Computed values

KLiS (P4/nmm) by DFT (PBEsol) => unit cell volume (Z = 2) 125.9 Å³
KC4N3 (potassium tricyanomethide) (P-1, no. 2) by DFT (r2SCAN) => unit cell volume (Z = 2) 286.2 Å³
MnCo8 intermetallic (I4/mmm, no. 139) by DFT (r2SCAN) => unit cell volume (18 atoms) 200.7 Å³
ZrTi2 (I4/mmm) by DFT (PBEsol) => unit cell volume (Z = 2) 110.5 Å³
Sr2ZnHfS5 (strontium zinc hafnium sulfide) (Cmc21, no. 36) by DFT (r2SCAN) => unit cell volume (Z = 4) 820.8 Å³
LiCl (P63mc) by DFT (PBE) => unit cell volume (4 atoms) 83.65 Å³
Cs2Hg3S4 (Ibam) by r²SCAN0 => unit cell volume 1073 Å³, number of formula units Z 4, volume per atom 29.81 Å³
CaCu2O2 (Pnma) by r²SCAN+U => unit cell volume (Z = 4) 273.6 Å³, volume per atom 13.68 Å³
Au2GaAl intermetallic (P21/c, no. 14) by DFT (r2SCAN) => unit cell volume 300.0 Å³, number of formula units Z 4
Cu2MoO3 (copper molybdenum oxide) (Cm, no. 8) by DFT (r2SCAN) => unit cell volume (144 atoms) 1632 Å³
TaNbMo2 intermetallic (Cmm2, no. 35) by DFT (r2SCAN) => unit cell volume 133.8 Å³, number of formula units Z 2, volume per atom 16.73 Å³
Sc6Se5 (scandium selenide) (C2/m, no. 12) by PET-MAD-S 1.6 (machine-learned potential) => unit cell volume (22 atoms) 464.1 Å³
Ba2 H2 S1 (P-3m1, no. 164) by DFT (LDA) => unit cell volume 121.4 Å³, number of formula units Z 1
B6 Br1 K3 O10 (R3m, no. 160) by vdW-DF3-opt2 => unit cell volume (hexagonal axes) 780.6 Å³, number of atoms in the cell 60, volume per atom 13.01 Å³
WMo3Ni2Pt2 intermetallic (Pmm2, no. 25) by DFT (PBE) => unit cell volume 115.8 Å³, number of formula units Z 1, volume per atom 14.48 Å³
Cs2TaNbO6 (P4/mmm) by DFT (LDA) => unit cell volume 134.2 Å³, number of formula units Z 1
ScVO4 (scandium orthovanadate) (Cmcm, no. 63) by DFT (LDA) => unit cell volume 298.7 Å³, number of formula units Z 4
Co6NiPdSi8 (cobalt nickel palladium silicide) (R3, no. 146) by GFN1-xTB (tight binding) => unit cell volume (hexagonal axes) 575.3 Å³, number of formula units Z 3, volume per atom 11.98 Å³
CoNiCu3 intermetallic (R3m, no. 160) by DFT (r2SCAN) => unit cell volume (hexagonal axes) 167.1 Å³, number of formula units Z 3, volume per atom 11.14 Å³
Bi1 Ca2 O6 Sb1 (R-3, no. 148) by MACE-MPA-0 (machine-learned potential) => unit cell volume (hexagonal axes) 435.3 Å³, number of formula units Z 3, volume per atom 14.51 Å³
KSrBr3 (potassium strontium bromide) (Cmcm, no. 63) by r²SCAN+rVV10 => unit cell volume (20 atoms) 687.9 Å³, volume per atom 34.39 Å³
Cd2Hg2ZnTe5 (I-4m2) by hybrid DFT (HSE06) => unit cell volume (20 atoms) 680.5 Å³
Lu (lutecium) (P63/mmc, no. 194) by MACE-MPA-0 (machine-learned potential) => unit cell volume 58.11 Å³, number of atoms in the cell 2, volume per atom 29.05 Å³
alpha-copper(II) orthovanadate by PET-OMat-S (machine-learned potential) => unit cell volume 170.7 Å³, number of formula units Z 1, volume per atom 13.13 Å³
SiF2 (C2/m) by r²SCAN+rVV10 => unit cell volume (12 atoms) 177.7 Å³
Ba3Cu2P4 (C2/m) by HISS => unit cell volume (18 atoms) 415.1 Å³
Hg5Mg2S7 (mercury magnesium sulfide) (R-3m, no. 166) by DFT (r2SCAN) => unit cell volume (hexagonal axes) 847.9 Å³, number of atoms in the cell 42
AlGeTaO6 (Pbcn) by DFT (r2SCAN) => unit cell volume 353.5 Å³, number of formula units Z 4
Ag2InGaO4 (silver indium gallium oxide) (P-3m1, no. 164) by DFT (r2SCAN) => unit cell volume 106.6 Å³, number of formula units Z 1
RbNaIrO4 (rubidium sodium iridium oxide) (P2/c, no. 13) by DFT (r2SCAN) => unit cell volume (Z = 2) 227.6 Å³
In2GaN3 (Cm) by RPBE => unit cell volume 364.5 Å³, number of atoms in the cell 24
3R-LaCuO2 by DFT (r2SCAN) => unit cell volume (hexagonal axes) 216.9 Å³, number of atoms in the cell 12